{"formula": "Ca2I3Br", "sg": "P-3m1, no. 164", "xc": "r2SCAN+rVV10", "hole effective mass in the ab plane [mₑ]": 2.6, "hole mass parallel to the c-axis [mₑ]": 0.52}